Computed values

| Compound | Symmetry | System | Theory | Remark | Highest zone-center phonon [cm⁻¹] |
|---|---|---|---|---|---|
| Ni2AgCuIn2 | P3m1, No. 156 | ε_biax = -3% in the (11-20) plane, all other strains zero | PBEsol | without LO-TO splitting | 245 |
| BaAl4Se7 | Pc, No. 7 | - | r²SCAN+rVV10 | without LO-TO splitting | 437 |